First-principles data

Compound; Space group; Method; Result
LiCeBi2; P4/nmm; r2SCAN+rVV10; resistivity times mean free path along worst axis 70.8 ×10⁻¹⁶ Ω m²
La6RuPdPt2; R3; DFT-r2SCAN; "mean Bader basin volume (La) 29.0 Å³; mean Bader basin volume (Ru) 31.9 Å³; mean Bader basin volume (Pd) 32.4 Å³; mean Bader basin volume (Pt) 34.2 Å³"
CuRu3O12; R3c; r2SCAN+U; "energy above hull 63 meV/atom; density 3.12 g/cm³"
RbAuS2; Cmcm; DFT-PBEsol; hole mass (harmonic mean over directions) 1.116 m_e